Simulation summary

Calculations on LiInP2O7 [P21] with DFT (r2SCAN) yield a highest thickness-shear piezoelectric coupling K² of 0.7 %, a max. e31,f (clamped film) of 0.18 C m⁻² and a max. energy harvesting FoM of 0.61 GPa.
Calculations on C₈H₁₂N₂S₂Zn₂ [Cmc2₁, #36] with hybrid DFT (HSE06) yield a calculated band gap E_g of 4.3 eV.
With hybrid DFT (HSE06), we obtain for Ag5Sn [P-62m] a lowest zone-center optical phonon frequency (negative if imaginary) of 63.29 cm⁻¹.
With DFT (r2SCAN), we obtain for PaPuGa₆ [P6̄m2, #187] a Ga–Ga nearest-neighbor distance of 2.73 angstrom, a first-neighbor distance r(Pu–Ga) of 3.01 angstrom and a first-neighbor distance r(Pa–Ga) of 3.05 angstrom.
In the lab, PbSiO3 (P2/c) shows a formation enthalpy of -274.97 kcal/mol (298 K, crystalline). Calculations on alamosite (PbSiO₃) with PET-OMATPES (a learned potential that was trained on r2SCAN), at its own relaxed structure and not DFT's yield a heat of formation of -2.4 eV/atom.
Calculations on Cs₂Hg₃Cl₈ [C2/m, #12] with r2SCAN+rVV10 yield a cesium electric field gradient (V_zz) of -2.40 ×10²¹ V/m², an EFG asymmetry parameter η at the Cs site of 0.57, an absolute value of the nuclear quadrupole coupling constant of cesium of 0.199 MHz and a maximum cesium nuclear quadrupole resonance (NQR) frequency of 0.041 MHz.
With DFT (r2SCAN), we obtain for Ti₃Ru₂Ag [P4/mmm, #123] an unscreened free-carrier plasma energy ħω_p of 3.81 eV, a minimum unscreened ħω_p over polarizations of 3.27 eV, a first (lowest) plasmon energy of 11.28 eV, a fraction of incident sunlight absorbed by an opaque specimen of 44 %, a daylight transmission at 10 nm thickness of 18 % and a width of the hyperbolic region of 0.00 eV.
With DFT-PBEsol, we obtain for famatinite-type Cu₃SbSe₄ an electronic density of states near the Fermi level (within about 0.2 eV) of 0.330 states/eV per atom.